Simulation summary

At the r²SCANh level, Al15C8BiS8 (C2) shows a formation energy of -0.59 eV/atom.